With r²SCAN with hybrid band edges, we obtain for amorphous Lu0.7Hf0.3O1.2N0.3 in contact with GaN (remark: a learned potential made the glass) a valence band offset (GaN relative to Lu0.7Hf0.3O1.2N0.3) of -0.144 eV.
With r²SCAN+rVV10, we obtain for AgIn31P31I (space group R3m) a shear modulus μ of 32 GPa and a Young modulus of 82 GPa.